C10H12O4 (P-1, triclinic) / r2SCAN+rVV10 / theoretical band gap Eg: 1.87 eV
C6H16Cl2N12O (Cmc21) / HSE06 / theoretical band gap Eg: 5.64 eV
NaCdSb (P4/nmm, tetragonal), on the lattice of NaMgSb / r²SCAN / theoretical band gap Eg: 0.41 eV
PdCo3GeSi3 (R3, rhombohedral), at 10 GPa / r²SCAN / theoretical band gap Eg: 0.00 eV